First-principles data

Task: estimate the r²SCAN+rVV10 result for Pt(110)/TbMg(110), coincidence cell 4.
Answer: W_sep 4.88 J/m^2, smallest cross-interface atomic separation 2.47 Å and contact potential difference V_CPD 1.75 eV

Q: What does r²SCAN+rVV10 give for PbZrO3(100)/Ca3BiN(110)?
A: The W_sep is 1.99 J/m^2, the smallest cross-interface atomic separation is 2.07 Å and the interfacial dipole shift is 0.817 eV.